- zinc iridium selenide (ZnIr<sub>2</sub>Se<sub>4</sub>) (#227): r2SCAN elastic stiffness constant C<sub>11</sub> 153 GPa, elastic stiffness constant C<sub>12</sub> 74.7 GPa, elastic stiffness constant C<sub>44</sub> 48.7 GPa
- intermetallic TiW<sub>7</sub> (#123): r2SCAN elastic stiffness constant C<sub>11</sub> 464 GPa, elastic stiffness constant C<sub>12</sub> 222 GPa, elastic stiffness constant C<sub>13</sub> 189 GPa, elastic stiffness constant C<sub>33</sub> 495 GPa, elastic stiffness constant C<sub>44</sub> 123 GPa, elastic stiffness constant C<sub>66</sub> 151 GPa
- intermetallic Hf<sub>4</sub>TiPd (#123): r2SCAN elastic stiffness constant C<sub>11</sub> 186 GPa, elastic stiffness constant C<sub>12</sub> 66.9 GPa, elastic stiffness constant C<sub>13</sub> 110 GPa, elastic stiffness constant C<sub>33</sub> 103 GPa, elastic stiffness constant C<sub>44</sub> 68.3 GPa, elastic stiffness constant C<sub>66</sub> 43.7 GPa
- Th(SO4)(OH)2 (Pnma): r2SCAN elastic stiffness constant C<sub>11</sub> 70.4 GPa, elastic stiffness constant C<sub>12</sub> 43.7 GPa, elastic stiffness constant C<sub>13</sub> 24.7 GPa, elastic stiffness constant C<sub>22</sub> 118 GPa, elastic stiffness constant C<sub>23</sub> 53.8 GPa, elastic stiffness constant C<sub>33</sub> 77.9 GPa
- calcium nickel platinum oxide (CaNiPt<sub>3</sub>O<sub>8</sub>) (#166): r2SCAN+U elastic stiffness constant C<sub>11</sub> 246 GPa, elastic stiffness constant C<sub>12</sub> 81.7 GPa, elastic stiffness constant C<sub>13</sub> 39.1 GPa, elastic stiffness constant C<sub>33</sub> 81.9 GPa, elastic stiffness constant C<sub>44</sub> 26.1 GPa, elastic stiffness constant C<sub>14</sub> -4.1 GPa
- strontium niobium vanadium oxide (Sr<sub>2</sub>NbVO<sub>6</sub>) (#87): r2SCAN+U elastic stiffness constant C<sub>11</sub> 300 GPa, elastic stiffness constant C<sub>12</sub> 93.5 GPa, elastic stiffness constant C<sub>13</sub> 110 GPa, elastic stiffness constant C<sub>33</sub> 306 GPa, elastic stiffness constant C<sub>44</sub> 73.7 GPa, elastic stiffness constant C<sub>66</sub> 126 GPa
- hafnium zinc germanide (HfZn<sub>2</sub>Ge<sub>2</sub>) (#63): r2SCAN elastic stiffness constant C<sub>44</sub> 23.0 GPa, elastic stiffness constant C<sub>55</sub> 79.3 GPa, elastic stiffness constant C<sub>66</sub> 31.2 GPa
- Ba2MgAg3Sb4 (P-4m2): r2SCAN+rVV10 elastic stiffness constant C<sub>11</sub> 86.6 GPa, elastic stiffness constant C<sub>12</sub> 40.0 GPa, elastic stiffness constant C<sub>13</sub> 39.3 GPa, elastic stiffness constant C<sub>33</sub> 88.8 GPa, elastic stiffness constant C<sub>44</sub> 31.4 GPa, elastic stiffness constant C<sub>66</sub> 20.6 GPa
- titanium nickel carbide (Ti<sub>3</sub>NiC) (#63): r2SCAN elastic stiffness constant C<sub>11</sub> 324 GPa, elastic stiffness constant C<sub>12</sub> 134 GPa, elastic stiffness constant C<sub>13</sub> 96.3 GPa, elastic stiffness constant C<sub>22</sub> 247 GPa, elastic stiffness constant C<sub>23</sub> 109 GPa, elastic stiffness constant C<sub>33</sub> 330 GPa
- δ-TaNi<sub>3</sub>: r2SCAN elastic stiffness constant C<sub>44</sub> 92.8 GPa, elastic stiffness constant C<sub>55</sub> 76.7 GPa, elastic stiffness constant C<sub>66</sub> 57.1 GPa
- intermetallic TiNi<sub>15</sub>Sn<sub>4</sub> (#123): r2SCAN elastic stiffness constant C<sub>11</sub> 270 GPa, elastic stiffness constant C<sub>12</sub> 155 GPa, elastic stiffness constant C<sub>13</sub> 151 GPa, elastic stiffness constant C<sub>33</sub> 271 GPa, elastic stiffness constant C<sub>44</sub> 114 GPa, elastic stiffness constant C<sub>66</sub> 114 GPa
- tantalum selenide (Ta<sub>2</sub>Se<sub>3</sub>) (#12): r2SCAN+rVV10 elastic stiffness constant C<sub>44</sub> 67.9 GPa, elastic stiffness constant C<sub>55</sub> 6.7 GPa, elastic stiffness constant C<sub>66</sub> 12.3 GPa
- BaMg3TiN4 (Cm): r2SCAN elastic stiffness constant C<sub>44</sub> 73.1 GPa, elastic stiffness constant C<sub>55</sub> 75.8 GPa, elastic stiffness constant C<sub>66</sub> 84.9 GPa, elastic stiffness constant C<sub>15</sub> 0.6 GPa, elastic stiffness constant C<sub>25</sub> -2.5 GPa, elastic stiffness constant C<sub>35</sub> -11.7 GPa
- intermetallic PdPt<sub>3</sub> (#139): r2SCAN elastic stiffness constant C<sub>11</sub> 296 GPa, elastic stiffness constant C<sub>12</sub> 219 GPa, elastic stiffness constant C<sub>13</sub> 211 GPa, elastic stiffness constant C<sub>33</sub> 293 GPa, elastic stiffness constant C<sub>44</sub> 79.5 GPa, elastic stiffness constant C<sub>66</sub> 79.3 GPa
- NaMo6Cl13 (P-1): r2SCAN+U+rVV10 elastic stiffness constant C<sub>24</sub> -0.5 GPa, elastic stiffness constant C<sub>25</sub> 0.1 GPa, elastic stiffness constant C<sub>26</sub> -2.6 GPa, elastic stiffness constant C<sub>34</sub> 11.0 GPa, elastic stiffness constant C<sub>35</sub> -5.5 GPa, elastic stiffness constant C<sub>36</sub> -2.3 GPa
- C<sub>7</sub>H<sub>6</sub>HgI<sub>2</sub>N<sub>2</sub> (#14): r2SCAN+rVV10 elastic stiffness constant C<sub>46</sub> 2.2 GPa